formula, symmetry, system, theory, remark, result
gallium telluride, P6_3/mmc, in the GaSe lattice, PBE+D3(BJ), -, lowest zone-center optical phonon frequency (negative if imaginary) 34.08 cm-1
LiZnP, F-43m, -0.75% uniaxial strain along [111], DFT-PBEsol, -, "lowest zone-center optical phonon frequency (negative if imaginary) 236.7 cm-1; average lattice thermal conductivity at 300 K 10.25 W m-1 K-1; lattice thermal conductivity perpendicular to the c axis at 300 K 10.15 W m-1 K-1; κ_L along the c axis at 300 K 10.45 W m-1 K-1; isotopically pure lattice thermal conductivity κ_pure at 300 K, averaged over x, y and z 10.47 W m-1 K-1"
MgHgS2 (magnesium mercury sulfide), P-4m2, -, PET-OMat-S (machine-learned potential), -, lowest zone-center optical phonon frequency (negative if imaginary) 54.36 cm-1
TaW3 intermetallic, Pm-3m, -, DFT-PBEsol, -, lowest zone-center optical phonon frequency (negative if imaginary) 99.08 cm-1
WC-type niobium nitride, P-6m2, -, DFT-PBE, -, lowest zone-center optical phonon frequency (negative if imaginary) 503.6 cm-1
MoTiGe2Si2, F222, -, DFT (r2SCAN), -, lowest zone-center optical phonon frequency (negative if imaginary) 137.8 cm-1
Hf3ZrN4 (hafnium zirconium nitride), Pm-3m, -, DFT (r2SCAN), -, lowest zone-center optical phonon frequency (negative if imaginary) 147.7 cm-1; electron-phonon coupling parameter 0.913; electronic mean free path ℓ at 300 K 4.450 nm
K2NiF4-type barium orthostannate, -, [001] axis strained uniaxially by +0.8%, DFT-PBEsol, -, "lowest zone-center optical phonon frequency (negative if imaginary) 85.44 cm-1; average lattice thermal conductivity at 300 K 4.204 W m-1 K-1; lattice thermal conductivity perpendicular to the c axis at 300 K 4.602 W m-1 K-1; κ_L along the c axis at 300 K 3.406 W m-1 K-1; isotopically pure lattice thermal conductivity κ_pure at 300 K, averaged over x, y and z 4.221 W m-1 K-1"
AlWCN, P3m1, -, DFT-PBEsol, -, lowest zone-center optical phonon frequency (negative if imaginary) 141.4 cm-1
PtCu3 intermetallic, Pm-3m, [001] axis strained uniaxially by +1.2%, DFT-PBEsol, -, lowest zone-center optical phonon frequency (negative if imaginary) 139.6 cm-1
InAlN2, P3m1, -, DFT-PBEsol, -, "lowest zone-center optical phonon frequency (negative if imaginary) 142.6 cm-1; average lattice thermal conductivity at 300 K 87.78 W m-1 K-1; lattice thermal conductivity perpendicular to the c axis at 300 K 95.22 W m-1 K-1; κ_L along the c axis at 300 K 72.90 W m-1 K-1; isotopically pure lattice thermal conductivity κ_pure at 300 K, averaged over x, y and z 88.69 W m-1 K-1"
L21 MgNi2Sb, -, -, DFT-PBEsol, "doubtful: differences from other cells or methods may come from unequal k-meshes, smearings or other settings", lowest zone-center optical phonon frequency (negative if imaginary) 109.4 cm-1
ZnAl intermetallic, Fd-3m, -, PET-OMat-S (machine-learned potential), -, lowest zone-center optical phonon frequency (negative if imaginary) 82.53 cm-1
TaNbSi (tantalum niobium silicide), P3m1, -, DFT (r2SCAN), -, lowest zone-center optical phonon frequency (negative if imaginary) 137.6 cm-1; phonon-limited in-plane resistivity ρ_ab at 300 K 18.41 μΩ cm; e-ph resistivity at 300 K (I ∥ c) 28.68 μΩ cm; electron-phonon coupling parameter 0.442; electronic mean free path ℓ at 300 K 7.769 nm
ZnCu2Ge (zinc copper germanide), Fm-3m, -, DFT-PBEsol, -, lowest zone-center optical phonon frequency (negative if imaginary) 105.9 cm-1
ScAlP2, P3m1, -, DFT (LDA), -, lowest zone-center optical phonon frequency (negative if imaginary) 69.30 cm-1